First-principles data

1. wolframite-type MgMoO$_{4}$ [P2/c, No. 13], substitutional As on the Mo site (AsMo), 1 in 4: LDA net spin magnetic moment per cell 1 μB, largest atomic spin magnetic moment 0.369 μB
2. Co$_{2}$Ga$_{3}$ [P4, No. 75]: r2SCAN largest local moment 1.97 μB, spontaneous magnetization 0.00 T, absolute spin polarisation at the Fermi level 0.00 %, energy change from FM to the most stable non-FM ordering -5 meV per magnetic atom
3. CdZnTe$_{2}$ [P-4m2, No. 115]: r²SCAN+rVV10 mean atomic volume V$_{at}$ (T = 300 K) 31.44 Å3/atom, density at 300 K 5.72 g/cc, static bulk modulus B$_{0}$ 47 GPa, modulus of hydrostatic compression at a temperature of 0 K 46 GPa
4. BaPbIn$_{2}$Br$_{6}$ [R3, No. 146]: r²SCAN+rVV10 shifted to the HSE06 gap photon energy at which the direct absorption coefficient reaches 1 μm⁻¹ 2.91 eV, calculated absorption onset relative to the band gap 0.11 eV, direct absorption coefficient at 589 nm 0.00 per μm, ideal PCE at 0.5 μm absorber thickness (direct transitions only) 5.5 %